Q: What does HSE give for a native Bi interstitial in BiTeI in P2_1/m (remark: further charges may be stable; From another starting structure this defect rearranged the whole cell, so a lower form exists, its energies are upper limits, and its levels may be wrong)?
A: The E(+3/−1) - E_VBM is 1.21 eV and the E_CBM - E(+3/−1) is 0.52 eV.